Calculated properties

According to r²SCAN with spin–orbit coupling, conduction-band electrons in CaV$_{2}$O$_{6}$ in C2/m has a Seebeck coefficient at 900 K (doping 1e+18 per cm³) of -872 μV/K, a Seebeck coefficient at 900 K (doping 1e+19 per cm³) of -674 μV/K, a Seebeck coefficient at 900 K (doping 1e+20 per cm³) of -475 μV/K and a Seebeck coefficient at 900 K (doping 1e+21 per cm³) of -276 μV/K.
At the r²SCAN with spin–orbit coupling level, holes in Hf2CuGe4 in Cmcm (remark: The undoped crystal's own electrons and holes change the coefficient by 10 μV/K or more up to 10²¹ per cm³ at 300 K, up to 10²¹ at 600 K and up to 10²¹ at 900 K, and the second set's often at heavier doping and lower temperature too. Those values hang on the overlap, and on giving electrons and holes the same relaxation time) shows a Seebeck coefficient at 900 K (doping 1e+20 per cm³) of 10 μV/K.